DFT results

* HfNi$_{2}$Ti (space group P2$_{1}$/m), (010)-oriented surface, 5.9 Å thin film: HISS density of states within about 0.2 eV of the Fermi level 0.591 states/eV per atom
* In2Te (space group P-3m1), (0001) surface, 16.6 Å film: LDA density of states within about 0.2 eV of the Fermi level 0.368 states/eV per atom
* HfSi$_{4}$Ti$_{3}$ (space group Pmmm), -3% axial strain in the [100] direction: LDA (VWN) density of states within about 0.2 eV of the Fermi level 0.591 states/eV per atom
* Au2AgCu (space group P4/mmm): r2SCAN-L density of states within about 0.2 eV of the Fermi level 0.278 states/eV per atom, mean Fermi velocity 10.91 10⁵ m/s
* V2CuSi (space group P4/mmm): revTPSS density of states within about 0.2 eV of the Fermi level 0.555 states/eV per atom
* TeTi$_{3}$ (space group Pm-3n): OFR2 density of states within about 0.2 eV of the Fermi level 1.484 states/eV per atom
* Cu2GeS2Se (space group Imm2), +1% biaxial strain in the (001) plane, other dimensions held: r2SCAN density of states within about 0.2 eV of the Fermi level 0.047 states/eV per atom, energy relative to the unstrained cell 2.008 meV/atom, mean in-plane stress, positive in tension 1.611 GPa
* Mg2ZrCu4Ge (space group P4/mmm): r2SCAN density of states within about 0.2 eV of the Fermi level 0.361 states/eV per atom
* GeInNi (space group F-43m): HSE06 density of states within about 0.2 eV of the Fermi level 0.287 states/eV per atom, mean Fermi velocity 10.94 10⁵ m/s
* Pb$_{2}$Pt (space group I4/mcm), (100)-oriented surface, 13.9 Å thin film: PBEsol density of states within about 0.2 eV of the Fermi level 0.515 states/eV per atom
* MoRh6Ga (space group P4/mmm), +2.4% uniaxial strain along [100]: LDA density of states within about 0.2 eV of the Fermi level 0.717 states/eV per atom
* AgCoTa (space group Cmcm), -1.6% axial strain in the [010] direction: r2SCAN density of states within about 0.2 eV of the Fermi level 0.604 states/eV per atom, energy relative to the unstrained cell 2.133 meV/atom, uniaxial stress, positive in tension -2.621 GPa